DFT results

At the DFT (r2SCAN) level, Y₄Rh₇Bi₆ intermetallic in #229 shows a volume-normalised absorption cross-section of a small spherical particle in water over 400–700 nm of 16 μm²/μm³ and a volume-normalised absorption cross-section of a small spherical particle in water over 700–1350 nm of 5.3 μm²/μm³.